Calculated properties

Calculations on Mg2ScAl3O8 (magnesium scandium aluminum oxide) in R-3m, rhombohedral with LAK (remark: doubtful: it includes the strain energy of another functional's geometry) yield an energy of mixing ΔE_mix (reference states: MgAl2O4 and MgSc2O4, both in space group Fd-3m) of 44.71 meV per atom.